Crystal & Space group & Theory & Result \\
\hline
AgCu2Pb & F-43m & DFT (LDA) & unit cell volume 255.7 Å³; number of formula units Z 4; volume per atom 15.98 Å³ \\
InSb3STe5 & Cm & PET-OMAD-S+D3(BJ) (machine-learned potential) & unit cell volume (Z = 2) 559.5 Å³ \\
BaSrBe4P4 & Cmmm & DFT-r2SCAN & unit cell volume 349.8 Å³; number of formula units Z 2 \\
HfSSe & P3m1 & PBE+D3(BJ) & unit cell volume (3 atoms) 68.90 Å³ \\
HgBeTe2 & I-42d & r²SCAN+rVV10 & unit cell volume (Z = 4) 443.0 Å³; volume per atom 27.69 Å³ \\
ZrTi3Mo4Ge4 & Pm & DFT-r2SCAN & unit cell volume 195.0 Å³; number of formula units Z 1; volume per atom 16.25 Å³ \\
Ag8FeSb7S8 & Cm & r²SCANh & unit cell volume (48 atoms) 1273 Å³; volume per atom 26.53 Å³ \\
MgCN2 & R-3m & mBEEF & unit cell volume (hexagonal axes, 12 atoms) 130.7 Å³; volume per atom 10.89 Å³ \\
NbW2Mo & Pm & MACE-MPA-0 (machine-learned potential) & unit cell volume (Z = 1) 65.75 Å³ \\
AgPt2Se4 & Fd-3m & r²SCAN+rVV10 & unit cell volume 1229 Å³; number of formula units Z 8 \\
Ni4Mn5F18 & P321 & DFT-HSE06 & unit cell volume 326.7 Å³; number of atoms in the cell 27; volume per atom 12.10 Å³ \\
ZrSe4 & P2_1 & r²SCAN+rVV10 & unit cell volume (Z = 2) 260.9 Å³; volume per atom 26.09 Å³ \\